* LiSO3F (lithium fluorosulfate) (No. 12): r2SCAN+rVV10 shifted to the HSE06 gap refractive index at long wavelengths 1.50, electronic permittivity 2.25, refractive index at 589 nm 1.51, birefringence at long wavelengths 0.063, birefringence at 589 nm 0.065, Abbe number 91
* Na2Ru(OH)6 (P-3): r2SCAN+rVV10 shifted to the HSE06 gap refractive index at long wavelengths 1.76, electronic permittivity 3.10, refractive index at 589 nm 1.81, birefringence at long wavelengths 0.064, birefringence at 589 nm 0.070, onset of direct absorption at 1 per μm 2.39 eV
* PuH2Cl (No. 166): r2SCAN+rVV10 shifted to the HSE06 gap refractive index at long wavelengths 2.10, electronic permittivity 4.43, refractive index at 589 nm 2.17, birefringence at long wavelengths 0.143, birefringence at 589 nm 0.182, Abbe number 19
* Co2O(PO4) (C2/c): r2SCAN+U shifted to the HSE06 gap refractive index at long wavelengths 2.11, electronic permittivity 4.44, refractive index at 589 nm 2.45, birefringence at long wavelengths 0.350, birefringence at 589 nm 0.733, onset of direct absorption at 1 per μm 2.33 eV
* RbTb2Ag3Te5 (No. 63): r2SCAN+rVV10 shifted to the HSE06 gap refractive index at long wavelengths 2.91, electronic permittivity 8.47, refractive index at 589 nm 3.60, birefringence at long wavelengths 0.182, birefringence at 589 nm 0.284, onset of direct absorption at 1 per μm 2.05 eV
* CdTeAt (No. 12): r2SCAN+rVV10 shifted to the HSE06 gap refractive index at long wavelengths 2.67, electronic permittivity 7.13, refractive index at 589 nm 3.11, birefringence at long wavelengths 0.621, birefringence at 589 nm 0.895, onset of direct absorption at 1 per μm 2.16 eV
* BaMnBr6 (No. 15): r2SCAN+U+rVV10 shifted to the HSE06 gap refractive index at long wavelengths 2.69, electronic permittivity 7.23, refractive index at 589 nm 1.43, birefringence at long wavelengths 0.400, birefringence at 589 nm 0.567, onset of direct absorption at 1 per μm 0.91 eV
* CdZn4Te4S (Imm2): r2SCAN+rVV10 shifted to the HSE06 gap refractive index at long wavelengths 2.66, electronic permittivity 7.09, refractive index at 589 nm 2.97, birefringence at long wavelengths 0.019, birefringence at 589 nm 0.047, onset of direct absorption at 1 per μm 2.18 eV
* C16H22N8O (C2): r2SCAN+rVV10 shifted to the HSE06 gap refractive index at long wavelengths 1.76, electronic permittivity 3.08, refractive index at 589 nm 1.81, birefringence at long wavelengths 0.347, birefringence at 589 nm 0.399, Abbe number 19
* CsAg2BiCl6 (R3): r2SCAN shifted to the HSE06 gap+SOC refractive index at long wavelengths 1.97, electronic permittivity 3.89, refractive index at 589 nm 2.05, birefringence at long wavelengths 0.010, birefringence at 589 nm 0.015, Abbe number 13
* Co2O3 (cobalt sesquioxide) (No. 61): r2SCAN+U shifted to the HSE06 gap refractive index at long wavelengths 2.69, electronic permittivity 7.22, refractive index at 589 nm 2.86, birefringence at long wavelengths 0.049, birefringence at 589 nm 0.065, Abbe number 13
* Ag2MnF8 (No. 12): r2SCAN+U shifted to the HSE06 gap refractive index at long wavelengths 1.90, electronic permittivity 3.61, refractive index at 589 nm 2.07, birefringence at long wavelengths 0.177, birefringence at 589 nm 0.281, onset of direct absorption at 1 per μm 2.55 eV